Simulation summary

- ordered Sr₀.₅Ca₀.₅O (I4₁/amd, no. 141): r2SCAN Pugh's ductility index (B/G) 1.52, P-wave velocity VP 6.74 km/s, transverse elastic wave velocity vt 3.99 km/s, mean sound speed 4.42 km/s, T_Debye 528 K, κL,min 1.3 W/m·K
- C₁₈H₁₄FN₃O₂S₂ (P-1, no. 2): r²SCAN+rVV10 ΔEf -0.11 eV atom⁻¹
- TaMnPd₁₄ (P4/mmm, no. 123): r2SCAN Mn quadrupolar coupling constant CQ (absolute value) 1.30 MHz, frequency of the uppermost Mn NQR line 0.391 MHz
- CoGaGe (Pnma, no. 62), As_{Ge} center, x_As = 12.5%: MGGAC N(E) within ~0.4 eV of EF 0.559 states/eV per atom
- Ba₈PbSn₇O₁₆ (P1, no. 1): r²SCANh calculated fundamental gap including spin–orbit effects 2.33 eV, volumetric mass density 6.28 g/cm^3, energy above the lowest-energy combination of other phases 117 meV atom⁻¹
- HgCdTeS (R3m, no. 160): r²SCAN+rVV10 Hg 5d contribution to N(EF) in states per eV per Hg atom 0.002, Cd 4d contribution to N(EF) in states per eV per Cd atom 0.00, Te 5s contribution to N(EF) in states per eV per Te atom 0.00, Te 5p contribution to N(EF) in states per eV per Te atom 0.020, S 3p contribution to N(EF) in states per eV per S atom 0.001
- KNp(AsO₄)₂ (C2/m, no. 12): r²SCAN+U calculated minimum direct energy gap 1.69 eV, calculated fundamental gap including spin–orbit effects 1.48 eV
- ScTiB3 (Cmcm): r2SCAN Sc 3d contribution to N(EF) in states per eV per Sc atom 0.55, Ti 3d contribution to N(EF) in states per eV per Ti atom 0.84, B 2p contribution to N(EF) in states per eV per B atom 0.090
- MnVSe₄ (P2/m, no. 10): r²SCAN + spin-orbit coupling μ_orb of V (spins ∥ b) -0.025 Bohr magnetons
- a-Ta₀.₇₄Zr₀.₂₁Si₀.₀₅O₂.₃₇: r2SCAN (remark: a learned potential made the glass) static relative permittivity εr 17.122
- NaGe₂O₂(AsO₄) (C2/c, no. 15): r2SCAN energy above the convex hull 51 meV atom⁻¹, cohesive energy 4.57 eV atom⁻¹, volumetric mass density 4.41 g/cm^3
- TbOs₂ (P6₃/mmc, no. 194): r2SCAN ⟨q_Bader⟩(Tb) 1.54 e, ⟨q_Bader⟩(Os) -0.77 e
- CsAg2CuS2 (C2/m): r²SCAN+rVV10 energy above the convex hull 30 meV atom⁻¹, cohesive energy 3.43 eV atom⁻¹, volumetric mass density 4.66 g/cm^3
- BaCaSn₃ (P4₂/mmc, no. 131): r2SCAN closest Sn–Sn contact distance 2.82 Å, Ca–Sn nearest-neighbor distance 3.17 Å, Ba–Sn nearest-neighbor distance 3.75 Å
- LaFe₂Si₂ (I4/mmm, no. 139): r2SCAN ε″ (interband, 0.5 eV) 40, ε″ (interband, 0.75 eV) 31, ε″ (interband, 1 eV) 29, ε″ (interband, 1.25 eV) 22, ε″ (interband, 1.5 eV) 19, ε″ (interband, 2 eV) 18
- ordered Sr₀.₅Ca₀.₅Br (R-3m, no. 166), ε = +3% along [1-100], all other strain components zero: BLYP lowest zone-center optical phonon frequency (negative if imaginary) 12.48 cm^-1
- Ni₄Zn₅ (I4/mmm, no. 139): r2SCAN real permittivity ε′ at 633 nm -4.9, imaginary part of the dielectric function at 633 nm 14
- HfO₂ (Pca2₁, no. 29), nearest-neighbor Si_{Hf}–Al_{Hf} pair: PBE0 association energy (positive means attraction) for Al_{Hf}⁰ + Si_{Hf}⁰ ⇌ (Al_{Hf}–Si_{Hf})⁰ 0.69 eV, association energy (positive means attraction) for Al_{Hf}⁻¹ + Si_{Hf}⁰ ⇌ (Al_{Hf}–Si_{Hf})⁻¹ 0.72 eV, association energy (positive means attraction) for Al_{Hf}⁻¹ + Si_{Hf}⁻² ⇌ (Al_{Hf}–Si_{Hf})⁻³ 0.38 eV
- Cu3Ta7O19 (P21/m): r²SCAN+U net magnetization 0.00 μB per atom
- Gd₂CrN₂H₂ (I4/mmm, no. 139): r2SCAN calculated Eg 0.00 eV
- CsLuGeSe₃ (P2₁/m, no. 11): r²SCAN+rVV10 electron effective mass me* along the b direction 0.16 m0, electron effective mass along a direction 3° from [100] 2.3 m0, me* at 3° from the ab-plane normal 15 m0
- NbRuP (F-43m, no. 216): PBEsol (remark: doubtful: the gap is so narrow that the bands may be inverted) orientationally averaged effective hole mass (harmonic average) 0.616 m0
- Bi₃SbP₄S₄ (P1, no. 1): rVV10 bulk elastic modulus 22 GPa
- La₂Ag₂O₅ (C2/m, no. 12), Zn_{Ag} center, substituted fraction x = 1/8: r2SCAN lattice parameter along the a axis 13.15 Å, b lattice parameter 4.208 Å, c 5.257 Å, average distance from the dopant site to its 4 nearest neighbors 2.001 Å, change in average atomic volume -0.593 %